First-principles data

r2SCAN predicts that Y$_{6}$Co$_{2}$Ir (space group C2/m) has a ⟨q$_{Bader}$⟩(Y) of 1.18 e, a ⟨q$_{Bader}$⟩(Co) of -1.86 e and a ⟨q$_{Bader}$⟩(Ir) of -3.07 e.

r2SCAN predicts that ZrRh$_{5}$In$_{2}$ (space group I4/mmm) has a Bader volume averaged over Zr sites of 12.2 Å^3, a Bader volume averaged over Rh sites of 17.1 Å^3 and a Bader volume averaged over In sites of 14.6 Å^3.